{"formula": "4H-silicon carbide", "case": "nitrogen-for-carbon substitution complexed with nitrogen in an interstitial position (N_C–Nᵢ)", "xc": "HSE06", "remark": "shallow levels aren't counted", "highest stable charge [e]": 2, "lowest stable charge [e]": 0}